{"formula": "In4Al3GaS3Se5", "sg": "Pm, #6", "xc": "PBE+D3(BJ)", "conventional cell volume (16 atoms) [Å³]": 412.8, "volume per atom [Å³]": 25.80}
{"formula": "Ti4Ge3C", "sg": "Pm, #6", "xc": "DFT-PBE", "conventional cell volume (8 atoms) [Å³]": 136.9}
{"formula": "TaNbP2", "sg": "Pmc21", "xc": "PET-OMat-S (machine-learned potential)", "conventional cell volume [Å³]": 148.3, "number of formula units Z": 2}
{"formula": "ZrRuB", "sg": "P-62m", "xc": "PET-MAD-S 1.6 (machine-learned potential)", "conventional cell volume (Z = 3) [Å³]": 119.8}